## SrBaHf2O6 (P4/mmm)
DFT (LDA) results
unit-cell volume (10 atoms): 136.8 Å³

## Ag2CuPSe4 (I-4)
DFT-r2SCAN results
unit-cell volume (16 atoms): 372.5 Å³

## Rb2Mg3CdF12 (R-3m)
DFT-r2SCAN results
unit-cell volume (hexagonal axes): 839.7 Å³
number of formula units Z: 3

## Ag2CuTaTe4 (P-42m)
DFT-r2SCAN results
unit-cell volume: 247.2 Å³
number of atoms in the cell: 8

## MoNbAs4 (Cm, No. 8)
DFT-PBE results
unit-cell volume: 213.7 Å³
number of atoms in the cell: 12
volume per atom: 17.81 Å³

## V2Os (P-3m1)
SevenNet-l3i5 (machine-learned potential) results
unit-cell volume: 82.65 Å³
number of formula units Z: 2

## NiTiGe half-Heusler
HISS results
unit-cell volume: 173.5 Å³
number of formula units Z: 4

## GaIn3N4 (Pm, No. 6)
DFT-PBEsol results
unit-cell volume: 115.0 Å³
number of formula units Z: 1

## YAuSi (P63mc)
optB88-vdW results
remark: doubtful: it relaxed to a cell whose proportions differ from the given one's by over 8%
unit-cell volume: 123.7 Å³
number of formula units Z: 2
volume per atom: 20.61 Å³

## WAlGaO6 (P-31c, No. 163)
r²SCAN+D3(BJ) results
unit-cell volume (18 atoms): 176.7 Å³
volume per atom: 9.815 Å³

## Al7Ir5Ca6 (P6_3/mcm, No. 193)
DFT-r2SCAN results
unit-cell volume: 669.6 Å³
number of formula units Z: 2
volume per atom: 18.60 Å³

## LaLiTe2 (R-3m, No. 166)
DFT-HSE06 results
unit-cell volume (hexagonal axes): 378.0 Å³
number of formula units Z: 3

## NbAlCN (C2/m, No. 12)
DFT-r2SCAN results
unit-cell volume: 162.0 Å³
number of formula units Z: 4

## Au4BaAs2 (C2/m, No. 12)
PET-OMat-S (machine-learned potential) results
unit-cell volume: 353.5 Å³
number of formula units Z: 2

## Ba4GeSe2 (I-42d)
DFT-r2SCAN results
unit-cell volume: 1009 Å³
number of atoms in the cell: 28
volume per atom: 36.04 Å³

## InYSe2 (R-3m, No. 166)
SOGGA results
unit-cell volume (hexagonal axes): 319.9 Å³
number of formula units Z: 3

## half-Heusler NiTiSi
DFT-r2SCAN results
unit-cell volume: 170.3 Å³
number of formula units Z: 4

## Cd3Mg2SeS4 (Cm, No. 8)
optPBE-vdW results
unit-cell volume: 514.3 Å³
number of formula units Z: 2

## ZrFeIr (Imma)
DFT-r2SCAN results
unit-cell volume: 190.6 Å³
number of atoms in the cell: 12

## hexagonal CrTe
DFT-PBEsol results
remark: not the ground state
unit-cell volume (4 atoms): 82.42 Å³

## Mg2NaKF6 (Fm-3m, No. 225)
r²SCAN+U results
unit-cell volume: 488.4 Å³
number of formula units Z: 4

## SrGa2B2O7 (Cmcm)
DFT-r2SCAN results
unit-cell volume (48 atoms): 559.2 Å³

## MgHgZnS3 (Imm2)
DFT-r2SCAN results
unit-cell volume (12 atoms): 271.3 Å³

## InRh2H2 (I4/mmm, No. 139)
DFT-r2SCAN results
unit-cell volume: 104.2 Å³
number of atoms in the cell: 10